Computed values

α-OPb by r²SCAN+rVV10 => conventional cell volume 79.32 Å³, number of atoms in the cell 4
ordered In0.5Al1.5NAs (No. 35) by PET-OMAD-S (machine-learned potential) (remark: doubtful: it relaxed to a cell whose proportions differ from the given one's by over 8%) => conventional cell volume (16 atoms) 270.5 Å³
double perovskite NdO6SbSr2 by DFT-r2SCAN => conventional cell volume 296.0 Å³, number of formula units Z 2
C2K2NiO6 (No. 166) by r²SCAN+U => conventional cell volume (hexagonal axes, Z = 3) 391.4 Å³
HfHgI6 (No. 148) by DFT-r2SCAN => conventional cell volume (hexagonal axes, 24 atoms) 928.9 Å³, volume per atom 38.71 Å³
O4TaTi (No. 109) by r²SCAN+U => conventional cell volume (24 atoms) 274.3 Å³
Co2FeMn (No. 44) by DFT-PBEsol => conventional cell volume (8 atoms) 89.21 Å³
InMg6Pt2 (No. 71) by DFT-r2SCAN => conventional cell volume 733.7 Å³, number of atoms in the cell 36, volume per atom 20.38 Å³
Mg3Ir2CuIn3 (P-62m) by DFT-r2SCAN => conventional cell volume 159.1 Å³, number of formula units Z 1
C5Ge9Si2 (No. 6) by DFT-PBEsol => conventional cell volume (16 atoms) 263.9 Å³, volume per atom 16.49 Å³
γ-GaSe by HSE06+D3 => conventional cell volume (hexagonal axes, 12 atoms) 299.9 Å³
Li2Mo2N4Zn (No. 157) by DFT-r2SCAN => conventional cell volume 267.6 Å³, number of atoms in the cell 27
Y10Rh3Pd27 (I4/m) by DFT-r2SCAN => conventional cell volume (Z = 4) 2736 Å³
rorisite (CaClF) by PET-MAD-S 1.6 (machine-learned potential) => conventional cell volume (6 atoms) 103.0 Å³
C40 TiSi2 (P6222) by CHGNet 0.3.0 (machine-learned potential) => conventional cell volume 127.7 Å³, number of atoms in the cell 9, volume per atom 14.19 Å³
NbMoAl6 (P4/mmm) by r²SCAN+rVV10 => conventional cell volume (Z = 1) 122.0 Å³